First-principles data

compound & symmetry & theory & E$_{hull}$ [meV/atom] & cohesive energy E$_c$ [eV per atom] & density of states at the Fermi level [per eV per atom] & band-structure Sommerfeld coefficient γ$_{band}$ [mJ/(mol K²)] & ρ [g/cc] & formation energy E$_f$ calculated with spin–orbit coupling (SOC) [eV per atom] \\
\hline
Nb3Rh2Ir3 & Pmmm & DFT (r2SCAN) & 33 & 7.01 & 0.76 & 14.32 & 14.43 & -0.570 \\
SrRhPtSi$_2$ & #119 & DFT (r2SCAN) & 58 & 5.39 & 0.59 & 6.95 & 8.19 & -0.930 \\